DFT (PBEsol) run on TaTiGe2 (space group P2/m) finished: volume of the unit cell = 63.93 Å³, number of atoms in the cell = 4, volume per atom = 15.98 Å³
DFT (PBEsol) run on ScPt2Ga (space group P4/mmm) finished: volume of the unit cell = 63.87 Å³, number of atoms in the cell = 4
MS-B86bl run on Ti2Ni (space group I4/mcm) finished: volume of the unit cell (Z = 4) = 177.8 Å³
PET-MAD-S 1.6 (machine-learned potential) run on aktashite (Cu6Hg3As4S12) finished: volume of the unit cell (hexagonal axes, 75 atoms) = 1537 Å³, volume per atom = 20.49 Å³
MACE-MPA-0 (machine-learned potential) run on TiZr3O8 (space group P-4m2) finished: volume of the unit cell = 137.0 Å³, number of atoms in the cell = 12
SG4 run on Ti6ZnTe2 (space group P-62m) finished: volume of the unit cell = 157.0 Å³, number of atoms in the cell = 9
LAK run on PtBi2 (space group P-3m1) finished: volume of the unit cell (3 atoms) = 94.21 Å³, volume per atom = 31.40 Å³
WC run on W3Mo5 (space group Fmmm) finished: volume of the unit cell = 497.3 Å³, number of formula units Z = 4